DFT results

Formula	Space group	Case	lab value	Theory	Remark	Result
orthorhombic Co5Fe5V2Y	Imm2, orthorhombic	-	-	r2SCAN + SOC	-	spin-only magnetisation 1.18 T
orthorhombic RhCo2	Pnma, orthorhombic	-	-	r2SCAN	-	incompressibility 222 GPa
CaRh4P3	P4/mmm	neutral P vacancy (8-fold site), 32-atom cell, from the pure elements	-	PET-OMat-S (machine-learned potential)	-	formation energy E_f 3.11 eV
LaLuNi4Ga2	P-6m2	-	-	PBEsol	-	electronic DOS in a window of about ±0.2 eV centered on the Fermi energy 0.582 states/eV per atom; Hill-averaged shear modulus G_H 39.10 GPa; VRH Young's modulus 103.7 GPa; elastic tensor component C11 193.8 GPa; elastic tensor component C12 95.52 GPa; elastic tensor component C13 58.73 GPa
BaLa2Sc2O7	P42/mnm	at 600 K	-	r2SCAN	-	frequency below which phonons contribute 50% of κ_L 47 1/cm; frequency below which phonons contribute 90% of κ_L 297 1/cm
rhombohedral PuSr3O6	R-3, rhombohedral	-	PuSr3O6 (phase not stated): formation enthalpy = -3042.1 kJ/mol (single crystal, 298.15 K)	r2SCAN	-	E_hull 0.0 meV per atom; cohesive energy (E_coh) 5.64 eV atom⁻¹; density 5.79 g/cc; ΔH_f (incl. SOC) -3.124 eV atom⁻¹
monoclinic In3Cu2Y2	C2/m, monoclinic	-	-	r2SCAN	-	elastic stiffness C44 59.6 GPa; elastic stiffness C55 43.3 GPa; elastic stiffness C66 49.9 GPa; elastic stiffness C15 2.9 GPa; elastic stiffness C25 -0.3 GPa; elastic stiffness C35 3.7 GPa
Zr3CBiN	P-3m1	-	-	r2SCAN	-	interband part of Im ε(ω) at a photon energy of 3 eV 10; interband part of Im ε(ω) at a photon energy of 5 eV 9.2
hexagonal ordered Sr0.5Ca0.5Pt4B	P6/mmm, hexagonal	-	-	r2SCAN	-	ρλ along the worst axis 19.1 ×10⁻¹⁶ Ω m²
trigonal Ta7S12	P-31m, trigonal	-	-	r2SCAN+rVV10	-	E_exf 27.1 meV Å⁻²; exfoliation energy without dispersion correction 5.9 meV Å⁻²
hexagonal Nb3VSi2Sn2	P-6m2, hexagonal	-	-	HSEsol	doubtful	electronic DOS in a window of about ±0.4 eV centered on the Fermi energy 0.295 states/eV per atom
hexagonal Al5C3N	P6_3mc, hexagonal	biaxially strained by -1.5% in the (10-10) plane	-	PBEsol	-	minimum optical phonon frequency ω_min at the Γ point (imaginary modes negative) 80.78 1/cm; direction-averaged optical dielectric constant 7.217; orientationally averaged refractive index in the long-wavelength limit 2.686
monoclinic In2MnF8	C2/m, monoclinic	-	-	r2SCAN+U	-	maximum phonon frequency 630 1/cm; highest LO phonon frequency at Γ 630 1/cm; arithmetic mean of the phonon frequencies 260 1/cm; Debye temp. (from avg. phonon frequency) 498 K; max. phononic bandgap width 67 1/cm; zero-point vibrational energy 48.3 meV per atom
RuIrO3	Pm	-	-	r2SCAN	-	average volume per atom 11.1 Å³ per atom
orthorhombic UPd3Cs2S6	Fmmm, orthorhombic	-	-	r2SCAN+rVV10	-	bulk-to-shear modulus ratio 2.20; speed of longitudinal sound waves 3.16 km s⁻¹; transverse sound velocity 1.68 km s⁻¹; mean acoustic wave velocity 1.87 km s⁻¹; Debye temperature (Θ_D) 188 K; minimum lattice thermal conductivity κ_min 0.41 W/(m·K)
hexagonal Zn3Cu13	P-6m2, hexagonal	-	-	r2SCAN	-	reflectivity at 450 nm 64 %; reflectivity at 550 nm 75 %; reflectivity at 633 nm 84 %; reflectivity at 650 nm 85 %
orthorhombic CuPt2Nb	Pmmm, orthorhombic	-	-	EV93	-	electronic DOS in a window of about ±0.2 eV centered on the Fermi energy 0.542 states/eV per atom; avg. Fermi velocity v_F 5.303 10⁵ m/s
tetragonal CaGeN	P4/nmm, tetragonal	-	-	PBEsol	-	average volume per atom 15.6 Å³ per atom
LiBaP	P63/mmc	(10-12) surface	-	r2SCAN	on (10−12), C next to Ba and Li, H to Ba, Li and P	r2SCAN CH4(g) dissociative chemisorption barrier 0.837 eV; DFT-r2SCAN reaction barrier for CH4 dissociation from the adsorbed molecular precursor 0.99 eV; CH4 dissociation TS energy (r2SCAN) 0.84 eV
monoclinic HgAsF6Cl	C2, monoclinic	-	-	r2SCAN	-	average Bader volume of Hg 21.7 Å3; average Bader volume of As 5.0 Å3; average Bader volume of Cl 27.4 Å3; average Bader volume of F 14.9 Å3
hexagonal YAs (yttrium arsenide)	P-6m2, hexagonal	(20-21) surface	-	r2SCAN	-	surface energy σ 1.04 J m-2
monoclinic C15H13F	Cc, monoclinic	O_F	-	HSE06	-	(0/-) charge transition level above the VBM 2.54 eV; (0/-) charge transition level below the CBM 1.68 eV
trigonal ordered In0.75Ga0.25P0.5Sb0.5	P3m1, trigonal	Sn_In (next to 3 P and 1 Sb), with 8.33% tin	-	HSE06	doubtful	total spin moment per cell 0.000 μB; maximum local spin moment 0.000 μB
monoclinic SnHgCu2Se2S2	C2, monoclinic	T = 300 K	-	r2SCAN	-	heat-carrier mean free path (median) 74 nm; thermal-conductivity-weighted median phonon group velocity 1.9 km s⁻¹; median phonon scattering time for heat-carrying modes 42 ps
orthorhombic PdCs2H3Cl	Amm2, orthorhombic	-	-	LC-ωPBE	-	minimum optical phonon frequency ω_min at the Γ point (imaginary modes negative) 48.20 1/cm
Ba3P4(010) [Fdd2]/indium monoselenide (0001) [P6_3/mmc]	-	-	-	r2SCAN+rVV10	-	work of interfacial separation 0.347 J m-2; minimum interfacial distance 3.25 Å; interfacial dipole shift -1.30 eV
CrB-type nickel monoboride	-	-	resistivity = 50 μΩ cm (298 K)	r2SCAN	-	electron-phonon resistivity at 300 K 9.7 micro-ohm cm
monoclinic InAg2Ba2	C2/m, monoclinic	-	-	r2SCAN	-	width of the photon-energy range with hyperbolic dispersion 0.00 eV; average imaginary part of the interband relative permittivity (800–2500 nm) 32
MgGaF5	C2221	-	-	r2SCAN	-	maximum longitudinal piezoelectric modulus e 0.18 C/m2; maximum longitudinal piezoelectric coefficient d_33* 1.4 pC/N; largest piezoelectric shear constant d 7.5 pC/N; hydrostatic d coefficient magnitude 0.0 pC/N; max. longitudinal piezo voltage constant g 24.5 mV m/N; square of the maximum thickness-mode electromechanical coupling factor 0.3 %
tetragonal RuW3V2	I4_1/amd, tetragonal	-	-	r2SCAN	-	heat of formation -0.10 eV atom⁻¹
orthorhombic FeP4O12	Pnma, orthorhombic	-	-	r2SCAN+U	-	VB1–VB2 splitting in the spin channel of the VBM 0.00 eV
Ca2MgSi2S7	P-421m	-	-	LDA	-	calculated smallest direct gap 3.010 eV